crystal	space group	case	functional	remark	result
Ca₂Rh₅GaSi₂	P4/mbm, no. 127	-	r²SCAN	-	absorption of a small sphere in water (400 to 700 nm) 19 μm²/μm³; absorption of a small sphere in water (700 to 1350 nm) 5.7 μm²/μm³
Y₂ScRu₉	R3̄m, no. 166	-	r²SCAN	-	density of states within about 0.4 eV of the Fermi level 1.087 states/eV per atom; spin polarisation near the Fermi level -3.97 %; largest spin moment on one atom 0.846 μB
Cs₅CuO₂Se	P4/mmm, no. 123	-	r2SCAN+rVV10	-	bulk over shear modulus 2.80; longitudinal sound speed 2.80 km/s; transverse sound speed 1.38 km/s; mean sound speed 1.55 km/s; Debye temperature 140 K; minimum lattice thermal conductivity 0.29 W/(m K)
V₂Ni₃Pd	Pmm2, no. 25	-	SevenNet-0 (machine-learned potential)	-	volume 12.1 Å³ per atom
Bi₂OS₂	P4/nmm, no. 129	tin dopant on a bismuth site (Sn_Bi), 2c position, (x, y, z) = (0.25, 0.25, 0.63), growth chemical potentials minimizing the defect's E_form	r2SCAN+rVV10 with HSE06 band edges	-	formation energy with Fermi level at valence band top (charge +1) 0.75 eV; formation energy with Fermi level at valence band top (charge 0) 1.26 eV; formation energy with Fermi level at valence band top (charge -1) 1.90 eV
CaYBiSe4	P2/m	electrons	r2SCAN + spin-orbit coupling	-	Seebeck coefficient at 300 K (doping 1e+18 per cm³) -497 μV/K; Seebeck coefficient at 300 K (doping 1e+19 per cm³) -301 μV/K; Seebeck coefficient at 300 K (doping 1e+20 per cm³) -123 μV/K; Seebeck coefficient at 300 K (doping 1e+21 per cm³) -21 μV/K
Al3Sc(111) on CaO(001) (rock salt structure)	-	-	r2SCAN+rVV10	-	spacing 2.50 Å
AuIrS₂	R3̄m, no. 166	+2% [0001] uniaxial strain	r²SCAN	-	volume 19.4 Å³ per atom
Ca12Be17O29	F-43m	-	r²SCAN	-	isochoric specific heat at 298 K 0.862 J/(g K)
barium hexafluoroplumbate	R3̄, no. 148	-	r²SCAN	-	theoretical band gap 4.04 eV
Pd₅Au₂Te	I4/mmm, no. 139	(100)-oriented surface, d_slab = 10.2 Å	PET-OMAD-S (machine-learned potential)	-	surface energy 1.32 J/m²
delafossite copper scandium oxide	R3̄m, no. 166	zirconium dopant on a scandium site (Zr_Sc)	r2SCAN with HSE06 band edges	further charges may be stable	transition level above valence band (+1/-1) 2.70 eV; transition level below conduction band (+1/-1) 0.90 eV
BaMg3Ni	Pm-3m	-	r²SCAN	-	absorption of a small sphere in water (400 to 700 nm) 16 μm²/μm³; absorption of a small sphere in water (700 to 1350 nm) 8.6 μm²/μm³
palladium iodate	Pbca, no. 61	native oxygen interstitial (Oᵢ)	r2SCAN+rVV10 with HSE06 band edges	-	unpaired electrons (charge +2) 0.00; unpaired electrons (charge +1) 1; unpaired electrons (charge 0) 0.00; unpaired electrons (charge -1) 1; unpaired electrons (charge -2) 0.00
RbTl₄Br₂Cl₃	Immm, no. 71	-	r2SCAN+rVV10	-	energy above hull 32 meV/atom; cohesive energy 3.01 eV/atom; density 5.67 g/cm³; formation energy with spin-orbit coupling -1.223 eV/atom
TaPtZn	P6̄2m, no. 189	-	r²SCAN	-	field gradient Vzz (Ta) 10.6 ×10²¹ V/m²; field gradient's asymmetry (Ta) 0.89; quadrupole coupling size (Ta) 816 MHz; highest NQR line (Ta) 160 MHz; field gradient Vzz (Zn) 3.58 ×10²¹ V/m²; field gradient's asymmetry (Zn) 0.10